Computed values

[DFT-HSE06] iron vanadate (FeVO4) (I41md, no. 109): average altermagnetic spin splitting (HSE06) = 0.119 eV